Computed values

According to HSE, MgGa$_{2}$SiAs$_{4}$ [I-42m] has a computed direct band gap of 1.53 eV, a D$_{calc}$ of 4.40 g/cm3 and a decomposition energy ΔE$_{d}$ (compound minus competing phases) of 14 meV/atom.

In the lab, As4S6 (phase not stated) shows a smallest direct gap of 2.8 eV (single crystal, absorption). According to HSE, As$_{4}$S$_{6}$ [Fd-3m] has a computed direct band gap of 2.97 eV.

According to HSE, the sodium lithium aluminum fluoride NaLiAlF$_{5}$ [C2/c] has a computed direct band gap of 9.43 eV and a computed band gap including spin-orbit coupling of 9.43 eV.

According to r²SCAN, the lithium lead rhodium oxide LiPb$_{2}$RhO$_{6}$ [P2$_{1}$/c] has a computed direct band gap of 0.16 eV and a computed band gap including spin-orbit coupling of 0.07 eV.